Compound; Space group; Theory; Maximum local spin magnetic moment μ_spin within a sphere [μB]
PbAgF6; P-1; r²SCAN; 0.59